{"compound": "VMnRhIr", "space_group": "Pmmm", "method": "r2SCAN meta-GGA", "elastic constant C44 [GPa]": 155, "elastic constant C55 [GPa]": 149, "elastic constant C66 [GPa]": 127}
{"compound": "MnMoF5", "space_group": "C2/c, #15", "method": "r²SCAN+U", "remark": "elastically unstable", "elastic constant C11 [GPa]": 130, "elastic constant C12 [GPa]": 12.4, "elastic constant C13 [GPa]": 58.8, "elastic constant C22 [GPa]": 138, "elastic constant C23 [GPa]": 47.5, "elastic constant C33 [GPa]": 113}
{"compound": "Y2Pd3Al5", "space_group": "Ibam", "method": "r2SCAN meta-GGA", "elastic constant C44 [GPa]": 39.7, "elastic constant C55 [GPa]": 38.2, "elastic constant C66 [GPa]": 52.5}
{"compound": "Na2AsH", "space_group": "I4mm", "method": "r2SCAN meta-GGA", "elastic constant C11 [GPa]": 48.8, "elastic constant C12 [GPa]": 8.0, "elastic constant C13 [GPa]": 9.1, "elastic constant C33 [GPa]": 40.1, "elastic constant C44 [GPa]": 7.2, "elastic constant C66 [GPa]": 11.4}
{"compound": "Ir2PtGe4", "space_group": "C2/m, #12", "method": "r2SCAN meta-GGA", "elastic constant C46 [GPa]": -5.5}
{"compound": "scheelite EuVO4", "method": "r2SCAN meta-GGA", "elastic constant C11 [GPa]": 224, "elastic constant C12 [GPa]": 111, "elastic constant C13 [GPa]": 95.8, "elastic constant C33 [GPa]": 196, "elastic constant C44 [GPa]": 59.5, "elastic constant C66 [GPa]": 69.4}
{"compound": "CaCoNiSi2", "space_group": "I-4m2, #119", "method": "r2SCAN meta-GGA", "elastic constant C11 [GPa]": 213, "elastic constant C12 [GPa]": 43.0, "elastic constant C13 [GPa]": 73.4, "elastic constant C33 [GPa]": 180, "elastic constant C44 [GPa]": 85.3, "elastic constant C66 [GPa]": 72.6}
{"compound": "Y2Ti2O7", "space_group": "C2/m, #12", "method": "r2SCAN meta-GGA", "elastic constant C46 [GPa]": 18.5}
{"compound": "Ba3Ta4O12", "space_group": "Im-3m", "method": "r2SCAN meta-GGA", "elastic constant C11 [GPa]": 411, "elastic constant C12 [GPa]": 101, "elastic constant C44 [GPa]": 101}
{"compound": "MgBe2Se3", "space_group": "Cc, #9", "method": "r2SCAN meta-GGA", "elastic constant C44 [GPa]": 35.1, "elastic constant C55 [GPa]": 29.6, "elastic constant C66 [GPa]": 38.9, "elastic constant C15 [GPa]": 12.2, "elastic constant C25 [GPa]": -9.3, "elastic constant C35 [GPa]": -0.5}
{"compound": "orthorhombic Ru2Ge3", "method": "r2SCAN meta-GGA", "elastic constant C44 [GPa]": 117, "elastic constant C55 [GPa]": 99.7, "elastic constant C66 [GPa]": 119}
{"compound": "Mg5Pd6Sn", "space_group": "Cmmm, #65", "method": "r2SCAN meta-GGA", "elastic constant C44 [GPa]": 62.8, "elastic constant C55 [GPa]": 62.6, "elastic constant C66 [GPa]": 6.5}
{"compound": "Ti6AgBi2", "space_group": "P-62m, #189", "method": "r2SCAN meta-GGA", "elastic constant C11 [GPa]": 165, "elastic constant C12 [GPa]": 103, "elastic constant C13 [GPa]": 76.2, "elastic constant C33 [GPa]": 123, "elastic constant C44 [GPa]": 57.1}
{"compound": "Nd2WO6", "space_group": "P212121", "method": "r2SCAN meta-GGA", "elastic constant C44 [GPa]": 51.4, "elastic constant C55 [GPa]": 57.2, "elastic constant C66 [GPa]": 65.3}
{"compound": "Ti5Si", "space_group": "P-62m, #189", "method": "r2SCAN meta-GGA", "elastic constant C11 [GPa]": 188, "elastic constant C12 [GPa]": 106, "elastic constant C13 [GPa]": 92.4, "elastic constant C33 [GPa]": 218, "elastic constant C44 [GPa]": 80.6}
{"compound": "La2PtSi2", "space_group": "C2/m, #12", "method": "r2SCAN meta-GGA", "elastic constant C46 [GPa]": -10.3}
{"compound": "PtZn2", "space_group": "Cmcm, #63", "method": "r2SCAN meta-GGA", "elastic constant C11 [GPa]": 283, "elastic constant C12 [GPa]": 107, "elastic constant C13 [GPa]": 102, "elastic constant C22 [GPa]": 242, "elastic constant C23 [GPa]": 135, "elastic constant C33 [GPa]": 271}
{"compound": "Ba2Ga2Ge2P", "space_group": "C2/m", "method": "r2SCAN meta-GGA", "elastic constant C11 [GPa]": 84.4, "elastic constant C12 [GPa]": 35.0, "elastic constant C13 [GPa]": 27.0, "elastic constant C22 [GPa]": 81.0, "elastic constant C23 [GPa]": 33.9, "elastic constant C33 [GPa]": 58.6}
{"compound": "cubic Rb2TeI6", "method": "r²SCAN+rVV10", "elastic constant C11 [GPa]": 20.9, "elastic constant C12 [GPa]": 11.6, "elastic constant C44 [GPa]": 9.3}
{"compound": "LaRuZn11", "space_group": "C2/m, #12", "method": "r2SCAN meta-GGA", "elastic constant C44 [GPa]": 77.4, "elastic constant C55 [GPa]": 41.7, "elastic constant C66 [GPa]": 32.5, "elastic constant C15 [GPa]": -0.3, "elastic constant C25 [GPa]": -1.8, "elastic constant C35 [GPa]": 7.4}
{"compound": "TiTaCAs", "space_group": "P6_3mc, #186", "method": "r2SCAN meta-GGA", "elastic constant C11 [GPa]": 353, "elastic constant C12 [GPa]": 110, "elastic constant C13 [GPa]": 138, "elastic constant C33 [GPa]": 381, "elastic constant C44 [GPa]": 181}
{"compound": "Ca2Pt2Bi", "space_group": "C2/c, #15", "method": "r2SCAN meta-GGA", "elastic constant C44 [GPa]": 25.6, "elastic constant C55 [GPa]": 30.1, "elastic constant C66 [GPa]": 32.1, "elastic constant C15 [GPa]": -10.8, "elastic constant C25 [GPa]": 1.2, "elastic constant C35 [GPa]": -10.0}
{"compound": "Cr2MnC", "space_group": "Cmcm, #63", "method": "r2SCAN meta-GGA", "elastic constant C11 [GPa]": 382, "elastic constant C12 [GPa]": 72.8, "elastic constant C13 [GPa]": 90.6, "elastic constant C22 [GPa]": 225, "elastic constant C23 [GPa]": 57.5, "elastic constant C33 [GPa]": 336}
{"compound": "Ba2Sr4As3O2", "space_group": "I4/mmm, #139", "method": "r²SCAN+rVV10", "elastic constant C11 [GPa]": 79.3, "elastic constant C12 [GPa]": 38.5, "elastic constant C13 [GPa]": 30.0, "elastic constant C33 [GPa]": 68.8, "elastic constant C44 [GPa]": 18.4, "elastic constant C66 [GPa]": 40.4}
{"compound": "Cs2AlF5", "space_group": "Pmn2_1, #31", "method": "r2SCAN meta-GGA", "elastic constant C44 [GPa]": 8.5, "elastic constant C55 [GPa]": 10.9, "elastic constant C66 [GPa]": 12.3}
{"compound": "Cr2RhB2", "space_group": "Immm, #71", "method": "r2SCAN meta-GGA", "elastic constant C11 [GPa]": 385, "elastic constant C12 [GPa]": 135, "elastic constant C13 [GPa]": 119, "elastic constant C22 [GPa]": 500, "elastic constant C23 [GPa]": 47.2, "elastic constant C33 [GPa]": 267}
{"compound": "Ca2Mn(BO3)2", "space_group": "C2/m", "method": "r²SCAN+U", "elastic constant C46 [GPa]": 20.8}
{"compound": "BaAgAuSe2", "space_group": "Cmme, #67", "method": "r²SCAN+rVV10", "elastic constant C44 [GPa]": 22.6, "elastic constant C55 [GPa]": 24.0, "elastic constant C66 [GPa]": 6.5}
{"compound": "Sc6P2O", "space_group": "P2_1/c, #14", "method": "r2SCAN meta-GGA", "elastic constant C11 [GPa]": 156, "elastic constant C12 [GPa]": 63.3, "elastic constant C13 [GPa]": 43.7, "elastic constant C22 [GPa]": 179, "elastic constant C23 [GPa]": 75.7, "elastic constant C33 [GPa]": 169}
{"compound": "ZnV4(PO4)6", "space_group": "P-1, #2", "method": "r²SCAN+U", "elastic constant C11 [GPa]": 300, "elastic constant C12 [GPa]": 50.7, "elastic constant C13 [GPa]": 77.8, "elastic constant C22 [GPa]": 133, "elastic constant C23 [GPa]": 64.1, "elastic constant C33 [GPa]": 205}
{"compound": "RbCrP2Se5S2", "space_group": "C2, #5", "method": "r²SCAN+rVV10", "elastic constant C46 [GPa]": -1.0}
{"compound": "Hf3AlC", "space_group": "Cmcm", "method": "r2SCAN meta-GGA", "elastic constant C44 [GPa]": 109, "elastic constant C55 [GPa]": 115, "elastic constant C66 [GPa]": 132}